Calculated properties

Cs3AcU2Se6 (space group C2/m) by r²SCAN+rVV10 -> energy above hull 7 meV/atom, cohesive energy 4.64 eV/atom, density 6.14 g/cm³
PtSe2/In2Se3-oct van der Waals heterostructure by HSE06 with r²SCAN's spin-orbit shift -> computed lower sheet's gap 1.50 eV, computed upper sheet's gap 1.74 eV
Mo2RhPd (space group P4/mmm) by r²SCAN -> colour CIELAB (L*) 85, colour CIELAB (a*) -1, colour CIELAB (b*) 1, colour CIELAB (C*) 1
In2AlP3 (space group Pm), neutral P vacancy (site 6 of 6), 24-atom cell, from the pure elements by r²SCAN -> formation energy 3.49 eV
Sr3Ge2As4 (space group P21/c) by r²SCAN+rVV10 shifted to the HSE06 gap -> refractive index at long wavelengths 3.13, electronic permittivity 9.82, refractive index at 589 nm 3.96, birefringence at long wavelengths 0.172, birefringence at 589 nm 0.539, onset of direct absorption at 1 per μm 1.63 eV
Sr3AlSi3 (space group C2/m) by r²SCAN -> states at the Fermi level per eV per atom of its element (Sr 4d) 0.31, states at the Fermi level per eV per atom of its element (Al 3p) 0.14, states at the Fermi level per eV per atom of its element (Si 3p) 0.12
Sr3ScCrO6 (space group R-3c) by r²SCAN+U -> shear modulus 74.3 GPa, Young's modulus 185 GPa, Poisson ratio 0.25, density 5.11 g/cm³, hydrostatic bulk modulus 122 GPa, universal anisotropy index 0.35
Heusler TiRu2Al (space group Fm-3m) by MS2 -> density of states within about 0.4 eV of the Fermi level 0.801 states/eV per atom